First-principles data

When Ce₂HfGeN₅ (Cmc2₁, orthorhombic) is calculated with HSE06, the computed Eg is 0.00 eV.
When SrLaAgSTe2 (Cmcm) is calculated with HSE06, the computed Eg is 1.61 eV.
We ran DD-r²SCANH on cesium calcium bromide (CsCaBr₃) (P4/mbm, tetragonal) and found that its computed Eg is 7.41 eV.
We ran HSE06 on BaTaF₇ (P2₁/m, monoclinic) and found that its computed Eg is 7.96 eV.